DFT results

Compound & Space group & Functional & Result \\
\hline
Nb7S8 & P3m1, no. 156 & r2SCAN & interband ε2 (3 eV) 13; interband ε2 (5 eV) 7.5 \\
6H-RuBaO3 & - & r2SCAN & interband ε2 (0.5 eV) 34; interband ε2 (0.75 eV) 15; interband ε2 (1 eV) 6.2; interband ε2 (1.25 eV) 3.9; interband ε2 (1.5 eV) 2.3; interband ε2 (2 eV) 1.2 \\
Al4IrRh2La & R-3m, no. 166 & r2SCAN & interband ε2 (3 eV) 9.3; interband ε2 (5 eV) 6.9 \\
CaHg4F12 & I4/mmm & r2SCAN & interband ε2 (3 eV) 0.37; interband ε2 (5 eV) 1.8 \\
LaRhPd2Al4 & R-3m & r2SCAN & interband ε2 (0.5 eV) 59; interband ε2 (0.75 eV) 56; interband ε2 (1 eV) 28; interband ε2 (1.25 eV) 23; interband ε2 (1.5 eV) 18; interband ε2 (2 eV) 12 \\
ScAlGe & Cmcm & r2SCAN & interband ε2 (3 eV) 18; interband ε2 (5 eV) 12 \\
ScZn4Al & C2/m & r2SCAN & interband ε2 (3 eV) 19; interband ε2 (5 eV) 7.4 \\
Al4Ag2Sc3 & C2/m, no. 12 & r2SCAN & interband ε2 (3 eV) 12; interband ε2 (5 eV) 10 \\
OsCoCsP2 & I-4m2, no. 119 & r2SCAN & interband ε2 (3 eV) 7.3; interband ε2 (5 eV) 4.0 \\
CsCl-type PdSc & - & r2SCAN & interband ε2 (3 eV) 4.2; interband ε2 (5 eV) 14 \\
Ru3Dy2Ge5 & Ibam, no. 72 & r2SCAN & interband ε2 (3 eV) 15; interband ε2 (5 eV) 12 \\
YGeSb & Cmcm, no. 63 & r2SCAN & interband ε2 (0.5 eV) 44; interband ε2 (0.75 eV) 39; interband ε2 (1 eV) 32; interband ε2 (1.25 eV) 23; interband ε2 (1.5 eV) 17; interband ε2 (2 eV) 14 \\
Pd2CaB & P6_222, no. 180 & r2SCAN & interband ε2 (0.5 eV) 71; interband ε2 (0.75 eV) 29; interband ε2 (1 eV) 29; interband ε2 (1.25 eV) 31; interband ε2 (1.5 eV) 21; interband ε2 (2 eV) 15 \\
AlGa2La8 & C2/m, no. 12 & r2SCAN & interband ε2 (0.5 eV) 80; interband ε2 (0.75 eV) 64; interband ε2 (1 eV) 50; interband ε2 (1.25 eV) 42; interband ε2 (1.5 eV) 34; interband ε2 (2 eV) 26 \\
In2Po3 & Imm2, no. 44 & r²SCAN+rVV10 & interband ε2 (3 eV) 9.4; interband ε2 (5 eV) 9.2 \\
Al8Mo2Si & C2/m, no. 12 & r2SCAN & interband ε2 (3 eV) 25; interband ε2 (5 eV) 15 \\